Computed values

Formula & Symmetry & System & Theory & Remark & Result & experiment \\
\hline
Zr2NbVN4 & P3m1 & - & vdW-DF & doubtful: it includes the strain energy of another functional's geometry & formation energy -1.47 eV per atom & - \\
Ca$_{2}$HfRh$_{5}$Si$_{2}$ & P4/mbm & - & r2SCAN meta-GGA & - & electrons per atom (filled shells, Hf 5d) 2.8; band centre from the Fermi level (filled shells, Hf 5d) -2.66 eV; electrons per atom (filled shells, Rh 4d) 8.5; band centre from the Fermi level (filled shells, Rh 4d) -2.87 eV; electrons per atom (filled shells, Si 3p) 2.8; band centre from the Fermi level (filled shells, Si 3p) -4.30 eV & - \\
YbReSi$_{2}$O$_{7}$ & C2 & - & r2SCAN meta-GGA & - & nearest neighbours (Si–O) 1.62 Å; nearest neighbours (Re–O) 2.02 Å; nearest neighbours (Yb–O) 2.23 Å & - \\
AgMg(110) in contact with MgO(110) & - & - & r²SCAN+rVV10 & - & spacing 2.24 Å & - \\
PtTeIBr & P2$_{1}$/m & - & r2SCAN meta-GGA & - & r2SCAN gap without the coupling 0.21 eV & - \\
ordered TiPdGe$_{0.5}$Si$_{0.5}$ & R3m & +2.4% biaxial strain in (0001), no Poisson relaxation & HSEsol & - & theoretical smallest direct gap 1.556 eV & - \\
SrBi$_{2}$O$_{6}$ & P$\bar{3}$1m & vacancy on the O sublattice & r²SCAN with HSE06 band edges & - & emission width at 300 K (hole capture at charge +1) 0.54 eV & - \\
RbCrSnS$_{4}$ & Pm & - & derived from Berry phases for the Born charges (r²SCAN+rVV10) & - & mean Born charge of Sn 3.71 e & - \\
Sc$_{2}$Rh$_{5}$Sn & Pbam & - & r2SCAN meta-GGA & - & root-mean-square Fermi velocity 2.67 10⁵ m/s; plasma frequency along a 3.06 eV; plasma frequency along b 2.72 eV; plasma frequency along c 3.10 eV & - \\
K$_{2}$(NO$_{2}$)(NO$_{3}$) & P1 & ($\bar{1}$11) facet & r2SCAN meta-GGA & - & surface energy 0.16 J/m² & - \\
Y$_{16}$Ru$_{5}$In$_{14}$ & P2/m & - & r2SCAN meta-GGA & - & states at the Fermi level 0.58 per eV per atom & - \\
Y2Ru3Al & R-3m & - & r2SCAN meta-GGA & - & absorption of a small sphere in water (400 to 700 nm) 15 μm²/μm³; absorption of a small sphere in water (700 to 1350 nm) 4.1 μm²/μm³ & - \\
HfO2 & Pca21 & Ar migration by the interstitial mechanism, polar orthorhombic, charge 0 & HSE06 hybrid DFT & - & migration barrier (along [1 0 0]) 1.58 eV & - \\
orthorhombic CsPbBr$_{3}$ & - & +0.8% strain applied along the [001] axis & DFT (PBEsol) & - & lowest optical phonon at the zone centre (negative if imaginary) 18.36 cm⁻¹; mean electronic relative permittivity 4.073; long-wavelength refractive index (mean over directions) 2.018 & - \\
ordered Cd$_{0.25}$Zn$_{0.75}$O & P$\bar{4}$m2 & -0.5% strain applied along the [001] axis & MACE-MPA-0 (machine-learned potential) & - & lowest optical phonon at the zone centre (negative if imaginary) 66.39 cm⁻¹ & - \\
KNa$_{2}$Au$_{3}$SbP & R3m & +1.6% biaxial strain in (0001), no Poisson relaxation & r2SCAN meta-GGA & without LO-TO splitting & highest zone-center phonon 326 cm⁻¹ & - \\
YRhZnSi2 & I-4m2 & - & r2SCAN meta-GGA & - & states at the Fermi level per eV per atom of its element (Y 4d) 0.55; states at the Fermi level per eV per atom of its element (Rh 4d) 0.46; states at the Fermi level per eV per atom of its element (Zn 3d) 0.021; states at the Fermi level per eV per atom of its element (Si 3p) 0.26 & - \\
Hf$_{4}$RhHg & P4/mmm & (001) facet & r2SCAN meta-GGA & - & work function 4.03 eV & - \\
HfNF & C222$_{1}$ & - & r2SCAN meta-GGA & - & formation energy -2.88 eV per atom & - \\
TiNbAlC & P63mc & - & DFT (PBEsol) & - & lowest optical phonon at the zone centre (negative if imaginary) 88.15 cm⁻¹; resistivity from phonons at 300 K (in the basal plane) 17.39 μΩ cm; resistivity from phonons at 300 K (along c) 18.93 μΩ cm; electron-phonon coupling constant λ 0.203; electrons' mean free path at 300 K 11.98 nm & TiNbAlC (P63/mmc): resistivity = 78 μΩ cm (300 K) \\
Ca$_{2}$Ni$_{4}$Ge$_{3}$As & P4mm & - & r2SCAN meta-GGA & - & shear modulus 45.2 GPa; Young's modulus 117 GPa; Poisson ratio 0.30; density 6.18 g/cm³; hydrostatic bulk modulus 97.5 GPa; universal anisotropy index 0.42 & - \\
PtP$_{2}$O$_{7}$ & P2$_{1}$/c & (11$\bar{1}$) facet, outermost layer O, subsurface O (out of 3 O), O, P, PO$_{2}$, O, 2 O (out of 3 O) and O, from the bulk band edges & r2SCAN meta-GGA & - & surface ionization energy 9.64 eV & - \\
BaSi2-type SrGe$_{2}$ & - & - & r2SCAN meta-GGA & - & theoretical band gap 0.62 eV & - \\
TiVGaC & P$\bar{6}$m2 & - & r2SCAN meta-GGA & - & resistivity times mean free path along worst axis 24.2 ×10⁻¹⁶ Ω m² & - \\